{"compound": "Al₂O₃ with a crystalline Mo₃ScN₄ overlayer, interfacial oxygen 7 nm⁻²", "method": "r2SCAN with HSE06 band edges", "remark": "a learned potential made the glass; doubtful", "p-type Schottky barrier height [eV]": 2.369}
{"compound": "Sr₄Mn₃O₁₀", "space_group": "Cmce, #64", "method": "HSE06", "highest Mn on-site moment magnitude within atom-centered spheres [μB]": 2.56}
{"compound": "Mg5CdS6", "space_group": "C2/m", "method": "r²SCAN", "calculated min. direct gap [eV]": 2.67}
{"compound": "FrTiCl₃", "space_group": "C2/m, #12", "method": "r2SCAN+U+rVV10", "dNN(Ti–Cl) [Å]": 2.54, "dNN(Fr–Cl) [Å]": 3.65}
{"compound": "Y₆Sb₃PSe₂", "space_group": "C2/m, #12", "method": "r2SCAN+rVV10", "EFG tensor eigenvalue Vzz for P [×10²¹ V/m²]": -0.81, "ηQ(P)": 0.14, "EFG tensor eigenvalue Vzz for Se [×10²¹ V/m²]": -3.10, "ηQ(Se)": 0.04}
{"compound": "K2In2B2P4O16(OH)2", "space_group": "P-1", "system": "(001) surface, ending in O over K", "method": "r²SCAN", "height of occupied surface states above the valence-band maximum (VBM) [eV]": 0.89, "energy of the lowest unoccupied surface state below the CBM [eV]": 0.13, "azimuthally averaged tensile surface stress [N/m]": 1.5}
{"compound": "Nb₂Pd₃Se₈", "space_group": "Pbam, #55", "method": "r2SCAN+rVV10", "lattice thermal conductivity along the a axis at room temperature from the Boltzmann transport equation with r2SCAN [W/m·K]": 3.16, "r2SCAN lattice thermal conductivity κL in the b direction at room temperature from the phonon Boltzmann equation [W/m·K]": 2.52, "phonon thermal conductivity along the c axis at room temperature from r2SCAN Boltzmann transport calculations [W/m·K]": 20.60, "MFP below which phonons contribute 50% of κ_lat at room temperature (r²SCAN, BTE) [nm]": 81.8, "average lattice thermal conductivity κL at room temperature without isotope scattering (Boltzmann transport equation, r2SCAN) [W/m·K]": 9.07, "relative weight of four-phonon processes in the scattering of heat-conducting phonons at room temperature (r2SCAN Boltzmann transport) [%]": 6.5}
{"compound": "F-43m CuCl(100) on F-43m ZnS(100), fit 2", "method": "r2SCAN+rVV10", "remark": "this method missed its lab check", "valence band lineup (film measured from the substrate) [eV]": 1.49, "conduction band lineup (film measured from the substrate) [eV]": -0.33}
{"compound": "Sc6MoO12", "space_group": "R-3", "system": "holes", "method": "HSE06 with spin–orbit coupling", "thermopower at room temperature for a doping level of 1e+18 cm⁻³ [μV/K]": 644, "thermopower at room temperature for a doping level of 1e+19 cm⁻³ [μV/K]": 448, "thermopower at room temperature for a doping level of 1e+20 cm⁻³ [μV/K]": 270, "thermopower at room temperature for a doping level of 1e+21 cm⁻³ [μV/K]": 132}
{"compound": "Sr₄Ga(CN₂)N₃", "space_group": "P2₁/c, #14", "system": "(100) slab, top layer N, then C, from the bulk band edges", "method": "HSE06", "E_vac − E_VBM [eV]": 5.60}
{"compound": "Zn2MoO4", "space_group": "C2/c", "method": "DD-RSH-CAM", "remark": "doubtful: the cell may not be fully relaxed", "calculated E_gap [eV]": 1.11}
{"compound": "diamond (C)", "system": "defect pair of Be on a lattice site and Si on a lattice site", "method": "HSE06", "E_bind for Fermi level at the valence band maximum (positive means attraction) [eV]": 2.89, "E_bind for Fermi level in the middle of the gap (positive means attraction) [eV]": 0.98, "E_bind for Fermi level at the conduction band minimum (positive means attraction) [eV]": -1.92, "E_bind for neutral pair from neutral constituents (positive means attraction) [eV]": 2.98}
{"compound": "Sr₂PtRhO₆", "space_group": "C2/m, #12", "method": "HSE06", "calculated E_gap [eV]": 1.37}
{"compound": "CoGe", "space_group": "Pnma, #62", "experiment": "CoGe (Ni3Sn4 type, C2/m): density 8.24 g/cm³ (pycnometric)", "method": "r²SCAN", "density ρ [g/cc]": 8.37, "ΔE vs. competing phases [meV per atom]": -83, "E_coh [eV per atom]": 4.41}
{"compound": "Y₄Ge₃", "space_group": "I-43d, #220", "system": "(211) slab, top layer Y, then Y and Ge and, on the other side, top layer Y, then Ge", "method": "r²SCAN", "mean E_surf [J/m²]": 1.31, "average isotropic surface stress (positive = tensile) [N/m]": 0.7}
{"compound": "KGeBrF₂", "space_group": "P2₁/m, #11", "method": "HSE06", "calculated min. direct gap [eV]": 4.62, "calculated SOC-corrected band gap [eV]": 4.53}
{"compound": "Co₃Pt₂", "space_group": "Fdd2, #43", "method": "r²SCAN", "electron occupation of the 3d subshell per cobalt atom": 7.7, "occupied Co 3d band center relative to the Fermi level [eV]": -2.98, "electron occupation of the 5d subshell per platinum atom": 9.1, "occupied Pt 5d band center relative to the Fermi level [eV]": -3.88}
{"compound": "anosovite-type Ta₃N₅", "system": "+4.5% shear, axes [001] and [010]", "method": "r²SCAN", "electron effective mass [m0]": 0.47}
{"compound": "CaPtGe₂", "space_group": "R-3m, #166", "method": "r²SCAN", "electronic density of states near the Fermi level (within about 0.2 eV) [states/eV per atom]": 0.288, "Fermi-surface average of vF [10⁵ m/s]": 7.958}
{"compound": "BaY₂O₄", "space_group": "Pnma, #62", "method": "r²SCAN", "electron effective mass [m0]": 0.67}
{"compound": "CoWO₃F₂", "space_group": "Cmcm, #63", "system": "300 K", "method": "r2SCAN+U", "median mean free path Λ of thermal energy carriers [nm]": 5.5, "median heat-carrier speed [km/s]": 2.6, "median phonon lifetime (heat-carrying modes) [ps]": 2.1}
{"compound": "CdCl₂ (0001)/InPO₄ (010)", "method": "r2SCAN+rVV10 with HSE06 band edges", "valence band lineup (film measured from the substrate) [eV]": 1.06, "conduction band lineup (film measured from the substrate) [eV]": 1.40}
{"compound": "Hf₂TiO₆", "space_group": "Pbcn, #60", "method": "HSE06", "calculated min. direct gap [eV]": 5.14}
{"compound": "Al₇N₂P₄As", "space_group": "R3m, #160", "system": "using the Ga₇N₂P₄As cell parameters", "method": "r2SCAN+D3(BJ)-ATM", "calculated E_gap [eV]": 0.20}
{"compound": "Ti₂RuPd", "space_group": "P4/mmm, #123", "method": "r²SCAN", "bulk resistivity times mean free path along the axis where the product is largest [×10⁻¹⁶ Ω m²]": 8.98}
{"compound": "RbEuPSe4", "space_group": "P21/m", "method": "r2SCAN+rVV10", "largest on-site spin moment (sphere-integrated) [μB]": 6.84}
{"compound": "BaZnTeO₅", "space_group": "C2/c, #15", "method": "r²SCAN", "remark": "has imaginary modes; without LO-TO splitting", "highest Γ-point phonon frequency [cm^-1]": 778}
{"compound": "LaSeI", "space_group": "R-3m", "system": "(0001) surface", "method": "r²SCAN", "E_vac − E_VBM [eV]": 6.41}
{"compound": "PbCd2Cl6", "space_group": "P-31m", "method": "r2SCAN shifted to the HSE06 gap with spin–orbit coupling", "long-wavelength limit of the optical refractive index n∞": 1.95, "electronic part of the relative permittivity (εel)": 3.80, "index of refraction at 589 nm": 2.01, "Δn (long-wavelength limit)": 0.012, "birefringence (λ = 589 nm)": 0.012, "νd": 20}
{"compound": "TiGeSi", "space_group": "Cmcm", "method": "r²SCAN", "mean atomic volume [A^3/atom]": 15.1}
{"compound": "CaNiRuAs2", "space_group": "I-4m2", "method": "r²SCAN", "E_f [eV per atom]": -0.66}
{"compound": "Sc₂AgSe", "space_group": "Cmcm, #63", "method": "r²SCAN", "abs. cross section per particle volume (small sphere in water, 400–700 nm) [μm²/μm³]": 27, "abs. cross section per particle volume (small sphere in water, 700–1350 nm) [μm²/μm³]": 8.6}